[r2SCAN] CuCrSnS4 [Imma]: cell volume = 528.6 Å³, number of atoms in the cell = 28, volume per atom = 18.88 Å³
[PET-OMat-S (machine-learned potential)] IrCuSbAs [P3m1]: cell volume (4 atoms) = 74.24 Å³
[r2SCAN] Cs2CdIBr3 [Cc]: cell volume (Z = 4) = 1269 Å³
[r2SCAN] PtCuAl4 [P4/mmm]: cell volume (Z = 1) = 100.3 Å³
[r²SCAN+D3(BJ)] Nb2Mo3Se10 [Cm]: cell volume = 628.3 Å³, number of atoms in the cell = 30
[PBE] GeTaCSn [Pmm2]: cell volume = 79.75 Å³, number of formula units Z = 1
[r²SCAN+rVV10] Cu2IBr [I-42d]: cell volume = 390.6 Å³, number of atoms in the cell = 16
[LDA] Ba-I: cell volume = 107.6 Å³, number of atoms in the cell = 2, volume per atom = 53.79 Å³
[BEEF-vdW] NiPdAu2Sb8 [I4/mmm]: cell volume (Z = 2) = 617.9 Å³
[PET-OMat-S+D3(BJ) (machine-learned potential)] KNa2TlBr4 [P2/m]: cell volume (8 atoms) = 244.9 Å³, volume per atom = 30.61 Å³
[r²SCAN+SOC] Ta3InB [Pm-3m]: cell volume (5 atoms) = 84.28 Å³
[r2SCAN] Mg2PtAu6 [C2/m]: cell volume (Z = 2) = 306.4 Å³, volume per atom = 17.02 Å³
[r²SCAN+rVV10] LuSe2 [P21/c]: cell volume = 262.2 Å³, number of formula units Z = 4
[r²SCAN+rVV10] C18H6Mn3O12 [P21/c]: cell volume = 768.3 Å³, number of atoms in the cell = 78, volume per atom = 9.850 Å³
[rev-vdW-DF2] Cd4SSeTe2 [R3m]: cell volume (hexagonal axes) = 767.7 Å³, number of atoms in the cell = 24
[r²SCAN+U] spinel CoCr2O4: cell volume (56 atoms) = 582.4 Å³
[r2SCAN] AlSi3C3N [Pm]: cell volume = 82.85 Å³, number of formula units Z = 1
[r2SCAN] YbNiIn4 [Cmcm]: cell volume (Z = 4) = 525.8 Å³
[SevenNet-l3i5 (machine-learned potential)] HfZr2O6 [P-3m1]: cell volume (Z = 1) = 101.0 Å³
[MS0] Hf3NbCN3 [Pmmm]: cell volume = 91.55 Å³, number of atoms in the cell = 8
[LDA] CsBiSSe [R3m]: cell volume (hexagonal axes, Z = 3) = 365.5 Å³
[r2SCAN] ZnSe2O5 [C2/c]: cell volume (Z = 4) = 429.1 Å³
[PBEsol+D3(BJ)] CsMg4P2As [P4/mmm]: cell volume (Z = 1) = 191.1 Å³
[LAK] MoRuHg [I4mm]: cell volume = 107.5 Å³, number of formula units Z = 2